Computed values

At the GGA-PBE level, trigonal HfSiC$_2$ (P3m1) shows a cell volume V of 159.1 Å³ and a number of atoms in the cell of 12.
At the BEEF-vdW level, tetragonal La$_3$SnN$_2$ (I4/mmm) shows a cell volume V of 299.1 Å³ and a number of formula units Z of 2.
At the PET-OMat-S (machine-learned potential) level, tetragonal Y$_2$NiSnO$_6$ (P4/mmm) shows a cell volume V of 124.5 Å³ and a number of atoms in the cell of 10.
At the r²SCAN level, cubic InGa$_3$Sb$_4$ (P-43m) shows a cell volume V of 243.1 Å³ and a number of formula units Z of 1.
At the GGA-PBEsol level, Ni2CuAl4 (C2/m) shows a cell volume V (14 atoms) of 188.5 Å³.
At the r²SCAN level, tetragonal Mn$_2$Co$_2$Ir$_2$AlSi (P-4m2) shows a cell volume V of 100.2 Å³ and a number of atoms in the cell of 8.
According to GGA-PBEsol, hexagonal ZrNbAlC (P-6m2) has a cell volume V of 123.9 Å³ and a number of formula units Z of 2.
At the GGA-PBEsol level, tetragonal Hf$_2$VPt (P4/mmm) shows a cell volume V of 69.07 Å³, a number of atoms in the cell of 4 and a volume per atom of 17.27 Å³.
At the GGA-PBEsol level, orthorhombic InGa$_2$P$_3$ (Cmc2$_1$) shows a cell volume V (24 atoms) of 521.6 Å³.
At the r²SCAN level, monoclinic GaSbO$_4$ (P2/c) shows a cell volume V of 126.8 Å³ and a number of atoms in the cell of 12.
According to MACE-MPA-0 (machine-learned potential), monoclinic FeCo$_2$NiB$_4$ (Pm) has a cell volume V (8 atoms) of 62.59 Å³.
At the r²SCAN level, tetragonal BaAgZn$_6$ (P4/mmm) shows a cell volume V of 164.4 Å³, a number of atoms in the cell of 8 and a volume per atom of 20.54 Å³.